Computed values

Rb₂Tl₂I₅Br₃ in P4mm, No. 99 | r2SCAN, of the electrons alone, at long wavelengths | birefringence Δn 0.898
Pb(SCN)Cl in Pnma, No. 62 | r2SCAN, of the electrons alone, at long wavelengths | birefringence Δn 0.389 | RI 2.246
yttrium silver oxide (YAgO₂) in R3̄m, No. 166 | HSE06, of the electrons alone, at long wavelengths | birefringence Δn 0.050 | RI 2.046
RbSb₄O₆Cl in P6/mmm, No. 191 | r2SCAN, of the electrons alone, at long wavelengths | birefringence Δn 0.289 | RI 1.888
magnesium indium selenide (MgIn₂Se₄) in R3̄m, No. 166 | r2SCAN, of the electrons alone, at long wavelengths | birefringence Δn 0.046 | RI 2.516
Bi(C₂O₄)(OH) in Pnma, No. 62 | HSE06, of the electrons alone, at long wavelengths | birefringence Δn 0.299 | RI 1.810
LiMgPO4 in Pna21 | r2SCAN, of the electrons alone, at long wavelengths | birefringence Δn 0.012 | RI 1.526
rubidium potassium selenide (Rb₅K₇Se₆) in Amm2, No. 38 | r2SCAN, of the electrons alone, at long wavelengths | birefringence Δn 0.020 | RI 1.865
Li3BrF6 in Cm | HSE06, of the electrons alone, at long wavelengths | birefringence Δn 0.183 | RI 1.480
Li2AgSb in F-43m | r2SCAN, of the electrons alone, at long wavelengths | birefringence Δn 0.000 | RI 3.905
sodium beryllium fluoride (NaBeF₃) in R3̄c, No. 167 | r2SCAN, of the electrons alone, at long wavelengths | birefringence Δn 0.012 | RI 1.336
fluorite-type MgF₂ in Fm3̄m, No. 225 | HSE06, of the electrons alone, at long wavelengths | birefringence Δn 0.000 | RI 1.420; vs experimental value: MgF2 (P42/mnm): size of the birefringence 0.012 (single crystal, at 589.3 nm), refractive index 1.385 (at 546 nm)